strontium nickel tungstate (Sr2NiWO6) (I4/m) by mBJ (remark: other calculations of this phase find no net moment) → total spin moment 2.0 μB/formula unit
Te11Cl2 (C2) by r2SCAN+D4 → total spin moment 0.00 μB/formula unit
agmantinite (Ag2MnSnS4) by DFT-r2SCAN → total spin moment 0.00 μB/formula unit
BaFe2Se2S2 (Cm) by DFT-r2SCAN → total spin moment 0.00 μB/formula unit
K2ZnB2O5 (C2/c) by DFT-r2SCAN → total spin moment 0.00 μB/formula unit
La5Sn3I (P6_3/mcm) by DFT-r2SCAN → total spin moment 2.00 μB/formula unit
C15 YNi2 by DFT-r2SCAN → total spin moment 0.00 μB/formula unit
CuKrI (P4/nmm) by r2SCAN+D4 → total spin moment 0.00 μB/formula unit
Te3SO12 (P2_1) by r2SCAN+D4 → total spin moment 0.00 μB/formula unit
Ag2VO4 (Imma) by DFT-r2SCAN → total spin moment 0.00 μB/formula unit
YSeCl (Pmmn) by r2SCAN+rVV10 → total spin moment 0.00 μB/formula unit
Mo3MnAl2C2 (Cm) by DFT-PBEsol (remark: another spin order may be lower) → total spin moment 1.70 μB/formula unit
Pt2Cu3 (P6_3/mmc) by DFT-r2SCAN → total spin moment 0.00 μB/formula unit
Fe8Ti3O16 (I-42d) by r2SCAN+U → total spin moment 0.00 μB/formula unit
Mn5SeTe4 (I-4m2) by DFT (LDA) (remark: not the ground state) → total spin moment 24.90 μB/formula unit
AuSc15Ge8Se32 (C2/m) by r2SCAN+rVV10 → total spin moment 0.00 μB/formula unit
SrTi2Ge2 (I4/mmm) by DFT-r2SCAN → total spin moment 0.00 μB/formula unit
UPtAs (P-3m1) by DFT-r2SCAN → total spin moment 0.00 μB/formula unit
Ga2Ti3O8 (R-3m) by DFT-r2SCAN (remark: the magnetic order is undecided) → total spin moment 1.00 μB/formula unit
CuAlW2N4 (Pnnm) by DFT-r2SCAN → total spin moment 0.00 μB/formula unit
Ru3Ni2Co2 (R-3m) by DFT-r2SCAN (remark: another spin order may be lower) → total spin moment 5.16 μB/formula unit
Tb2CrTaO7 (P4_122) by r2SCAN+U (remark: 4f moments left out; the magnetic order is undecided) → total spin moment 3.00 μB/formula unit
MoRu2Co (P-6m2) by DFT-PBE (remark: another spin order may be lower) → total spin moment 1.48 μB/formula unit
Au3SbSe4 (P2/c) by r2SCAN+rVV10 → total spin moment 0.00 μB/formula unit
Sr3YIr8 (R3m) by DFT-r2SCAN → total spin moment 1.52 μB/formula unit
Sc3Zn2Al3 (Cmcm) by DFT-r2SCAN → total spin moment 0.77 μB/formula unit
PtCrO4 (I4_1md) by DFT-r2SCAN → total spin moment 2.00 μB/formula unit
rhombohedral LAO by DFT-HSE06 → total spin moment 0.00 μB/formula unit
MgCo2Si (P4/mmm) by DFT-r2SCAN → total spin moment 0.00 μB/formula unit
YZrSb (I4/mmm) by r2SCAN+rVV10 → total spin moment 0.34 μB/formula unit
Pt2SbTe (P-6m2) by DFT-r2SCAN → total spin moment 0.00 μB/formula unit
K3Ag3As2 (R-3m) by r2SCAN+rVV10 → total spin moment 0.00 μB/formula unit